DFT results

| Compound | Space group | Case | Functional | Remark | Result |
|---|---|---|---|---|---|
| Rh2PdSn | P4/mmm | 119Sn Mössbauer spectrum | r2SCAN meta-GGA | - | isomer shift at Sn nuclei (CaSnO3 or SnO2 standard) 1.44 mm/s; ΔE_Q(Sn) 0.10 mm/s; V_zz at the Sn nucleus -1.24 ×10²¹ V/m²; Sn quadrupolar asymmetry parameter η_Q 0.00 |
| diamond cubic Si | Fd-3m, no. 227 | Si_i-P_Si | HSE06 hybrid DFT | P_Si–Si_i(+1) has rearranged away from the named sites | defect magnetic moment μ in the q = +1 state 0 μ_B |
| tetragonal Pt3RhCa2Ge4 | P-4m2, no. 115 | - | r2SCAN meta-GGA | - | mean atomic volume 18.4 Å^3/atom |
| BiInSe3 | Pnma | - | r2SCAN+rVV10 | - | 44 component of the elastic stiffness tensor in Voigt notation 13.5 GPa; 55 component of the elastic stiffness tensor in Voigt notation 9.8 GPa; 66 component of the elastic stiffness tensor in Voigt notation 25.5 GPa |